DFT results

crystal & symmetry & functional & result \\
\hline
Sb₂Se₂BrCl & Pm & PET-OMat-S+D3(BJ) (machine-learned potential) & unit cell volume 173.2 Å³; number of atoms in the cell 6 \\
Sr₂Ni₂SnSi₃ & Cm & DFT (r2SCAN) & unit cell volume (32 atoms) 631.7 Å³ \\
PdCoNi₂ & F4̄3m & PET-OMat-S (machine-learned potential) & unit cell volume (16 atoms) 195.2 Å³ \\
Cr₂AlC MAX phase & - & DFT (PBEsol) & unit cell volume 86.24 Å³; number of formula units Z 2 \\
Mg₂C & Fm3̄m & MS2 & unit cell volume (12 atoms) 158.4 Å³; volume per atom 13.20 Å³ \\
Ga₂SiO & Fdd2 & DFT (r2SCAN) & unit cell volume (Z = 8) 531.0 Å³ \\
ScZr₂Pt & Immm & DFT (r2SCAN) & unit cell volume 162.4 Å³; number of formula units Z 2; volume per atom 20.30 Å³ \\
Ni₄S & P4̄2₁c & DFT (r2SCAN) & unit cell volume (Z = 2) 109.3 Å³ \\